Q: What does r²SCAN+rVV10 give for the (110) surface of NaFePO4 (Pnma)?
A: The surface semilocal ionisation energy is 4.69 eV and the surface semilocal electron affinity is 3.54 eV.